DFT results

With r2SCAN, we obtain for tetragonal BiOBr (temperature: 300, carriers: electrons, doping: 19) a μe (AMSET, 300 K, second-best axis) of 39 cm2/V·s, a Fröhlich scattering fraction for electrons in the impurity-free crystal at room temperature of 98 %, an inverse electron lifetime due to polar phonons in the impurity-free crystal at room temperature of 138.9 per ps, an electron mobility at n = 10¹⁹ cm⁻³ and 300 K (AMSET) of 56 cm2/V·s, an electron conductivity σn at room temperature (10¹⁹ electrons/cm³, AMSET) of 89 S/cm and a maximum n-type thermoelectric figure of merit at room temperature for an assumed κL of 0.14. With r2SCAN, we obtain for tetragonal TlSe (I4/mcm) (temperature: 300, carriers: electrons, doping: 19) a μe (AMSET, 300 K, second-best axis) of 144 cm2/V·s, an electron conductivity σn at room temperature (10¹⁹ electrons/cm³, AMSET) of 434 S/cm and an electron DP constant of 0.9 eV. Calculations on cubic Au3NbTe4 (#215) (temperature: 300, carriers: electrons, doping: 19) with r2SCAN yield a μe (AMSET, 300 K, second-best axis) of 36 cm2/V·s, a Fröhlich scattering fraction for electrons in the impurity-free crystal at room temperature of 82 %, an inverse electron lifetime due to polar phonons in the impurity-free crystal at room temperature of 31.7 per ps, an electron mobility at n = 10¹⁹ cm⁻³ and 300 K (AMSET) of 22 cm2/V·s, an electron conductivity σn at room temperature (10¹⁹ electrons/cm³, AMSET) of 35 S/cm and an electron DP constant of 1.5 eV.